hybrid DFT (HSE06) run on Ag2InSbSe4 (Cmme) (remark: doubtful: it includes the strain energy of another functional's geometry) finished: relative energy E_rel (reference: I-4m2 ordering) = -4.642 meV/atom
hybrid DFT (HSE06) run on RbNaCdTe2 (P2/c) (remark: doubtful: it includes the strain energy of another functional's geometry) finished: relative energy E_rel (reference: I-4m2 ordering) = -18.00 meV/atom